Calculated properties

Crystal  Space group  Theory  Remark  Result  observed
Rb6H4S  Cmcm, No. 63  r²SCAN+rVV10  -  distance to the convex hull 26 meV per atom; crystal binding energy relative to isolated atoms 2.09 eV per atom; calculated density 2.85 g/cm³  -
KThSb2Se6  P21/c, No. 14  r²SCAN+rVV10  -  distance to the convex hull 0.0 meV per atom; crystal binding energy relative to isolated atoms 3.96 eV per atom; calculated density 5.98 g/cm³; formation energy per atom including spin-orbit coupling -1.051 eV per atom  -
Rb2LiCeI6  Fm-3m  r²SCAN+U  -  distance to the convex hull 52 meV per atom; calculated density 4.01 g/cm³  -
AgMnSnS4 (silver manganese tin sulfide)  Imma, No. 74  r2SCAN meta-GGA  -  distance to the convex hull 0.0 meV per atom; crystal binding energy relative to isolated atoms 3.61 eV per atom; calculated density 4.63 g/cm³; formation energy per atom including spin-orbit coupling -0.582 eV per atom  -
Sr3Te2Se  Immm, No. 71  r²SCAN+rVV10  -  distance to the convex hull 20 meV per atom; crystal binding energy relative to isolated atoms 4.39 eV per atom; calculated density 4.75 g/cm³; formation energy per atom including spin-orbit coupling -2.130 eV per atom  -
FeRu2(CO)6Cl6·8H2O  P-1, No. 2  r²SCAN+U+rVV10  -  distance to the convex hull 20 meV per atom; calculated density 2.30 g/cm³  -
Cs2SnTeS2  C2/m, No. 12  r²SCAN+rVV10  -  distance to the convex hull 0.0 meV per atom; crystal binding energy relative to isolated atoms 3.35 eV per atom; calculated density 4.10 g/cm³; formation energy per atom including spin-orbit coupling -1.066 eV per atom  -
CsK2Br3 (cesium potassium bromide)  P-3m1, No. 164  r²SCAN+rVV10  -  distance to the convex hull 22 meV per atom; crystal binding energy relative to isolated atoms 3.16 eV per atom; calculated density 3.23 g/cm³  -
C20H28Cu3N4O16  P-1, No. 2  r²SCAN+rVV10  -  distance to the convex hull 167 meV per atom; crystal binding energy relative to isolated atoms 4.74 eV per atom; calculated density 1.95 g/cm³  -
C7H7N3O3  Pmn21, No. 31  r²SCAN+rVV10  -  distance to the convex hull 460 meV per atom; crystal binding energy relative to isolated atoms 4.75 eV per atom; calculated density 1.58 g/cm³  -
KCaAcCl6 (potassium calcium actinium chloride)  P-31c, No. 163  r²SCAN+rVV10  -  distance to the convex hull 101 meV per atom; crystal binding energy relative to isolated atoms 4.33 eV per atom; calculated density 2.92 g/cm³; formation energy per atom including spin-orbit coupling -2.682 eV per atom  -
CsLiCaCl4  P21/m  r²SCAN+rVV10  -  distance to the convex hull 60 meV per atom; crystal binding energy relative to isolated atoms 3.88 eV per atom; calculated density 2.81 g/cm³  -
Ca5MgTe6  C2/m  r²SCAN+rVV10  -  distance to the convex hull 21 meV per atom; crystal binding energy relative to isolated atoms 4.08 eV per atom; calculated density 4.42 g/cm³; formation energy per atom including spin-orbit coupling -1.747 eV per atom  -
BaLa2(Te3O8)(TeO3)2  C2/c, No. 15  r2SCAN meta-GGA  -  distance to the convex hull 0.0 meV per atom; crystal binding energy relative to isolated atoms 4.79 eV per atom; calculated density 5.77 g/cm³; formation energy per atom including spin-orbit coupling -2.003 eV per atom  -
Sr2GdMoO6  P21/c  r²SCAN+U  -  distance to the convex hull 10 meV per atom; calculated density 6.14 g/cm³  -
CsBaTiF6 (cesium barium titanium fluoride)  Imma, No. 74  r²SCAN+U  -  distance to the convex hull 37 meV per atom; calculated density 4.11 g/cm³  -
K2SeS2O6  P21/c, No. 14  r2SCAN meta-GGA  -  distance to the convex hull 57 meV per atom; crystal binding energy relative to isolated atoms 4.05 eV per atom; calculated density 2.58 g/cm³  density = 2.56 g/cm³ (monoclinic)
KAlVF6 (potassium aluminum vanadium fluoride)  Imma, No. 74  r²SCAN+U  -  distance to the convex hull 7 meV per atom; calculated density 3.06 g/cm³  -
BaSb(PO4)2  P-3, No. 147  r2SCAN meta-GGA  -  distance to the convex hull 82 meV per atom; crystal binding energy relative to isolated atoms 5.21 eV per atom; calculated density 4.42 g/cm³; formation energy per atom including spin-orbit coupling -2.369 eV per atom  -
double perovskite Sr2GdNbO6  -  r2SCAN meta-GGA  -  distance to the convex hull 0.0 meV per atom; crystal binding energy relative to isolated atoms 6.45 eV per atom; calculated density 6.04 g/cm³  -
CsK(NO3)2  C2/c, No. 15  r2SCAN meta-GGA  -  distance to the convex hull 14 meV per atom; crystal binding energy relative to isolated atoms 3.87 eV per atom; calculated density 2.66 g/cm³  -
LiH2F3  Pnma, No. 62  r²SCAN+rVV10  -  distance to the convex hull 0.0 meV per atom; crystal binding energy relative to isolated atoms 3.72 eV per atom; calculated density 2.30 g/cm³  -
C7H13N13O5  P-1, No. 2  r²SCAN+rVV10  -  distance to the convex hull 333 meV per atom; crystal binding energy relative to isolated atoms 4.41 eV per atom; calculated density 1.68 g/cm³  -
PbRhTeO6  P-31c, No. 163  r2SCAN meta-GGA  -  distance to the convex hull 19 meV per atom; crystal binding energy relative to isolated atoms 4.16 eV per atom; calculated density 6.98 g/cm³; formation energy per atom including spin-orbit coupling -1.050 eV per atom  -
Li2HoIO6  R-3, No. 148  r2SCAN meta-GGA  4f levels left out  distance to the convex hull 0.0 meV per atom; calculated density 5.83 g/cm³; formation energy per atom including spin-orbit coupling -1.915 eV per atom  -
K2NdAcO4 (potassium neodymium actinium oxide)  P2/m, No. 10  r2SCAN meta-GGA  4f levels left out  distance to the convex hull 11 meV per atom; calculated density 5.63 g/cm³; formation energy per atom including spin-orbit coupling -2.782 eV per atom  -
NiHf2S4  Cm  r2SCAN meta-GGA  -  distance to the convex hull 13 meV per atom; crystal binding energy relative to isolated atoms 5.70 eV per atom; calculated density 6.80 g/cm³; formation energy per atom including spin-orbit coupling -1.530 eV per atom  -
C11H12N2O9  P-1  r²SCAN+rVV10  -  distance to the convex hull 414 meV per atom; crystal binding energy relative to isolated atoms 4.72 eV per atom; calculated density 1.74 g/cm³  -
ErTmH2I4  P-6m2  r²SCAN+rVV10  4f levels left out  distance to the convex hull 0.0 meV per atom; calculated density 6.83 g/cm³; formation energy per atom including spin-orbit coupling -1.346 eV per atom  -
C17H16ClNO2  P-1, No. 2  r²SCAN+rVV10  -  distance to the convex hull 229 meV per atom; crystal binding energy relative to isolated atoms 5.00 eV per atom; calculated density 1.41 g/cm³  -
Na3ErTm2S6  C2/m  r2SCAN meta-GGA  4f levels left out  distance to the convex hull 0.0 meV per atom; calculated density 4.83 g/cm³  -
Ga4AlSb5  R3m  r²SCAN+rVV10  -  distance to the convex hull 1 meV per atom; crystal binding energy relative to isolated atoms 3.20 eV per atom; calculated density 5.31 g/cm³; formation energy per atom including spin-orbit coupling -0.211 eV per atom  -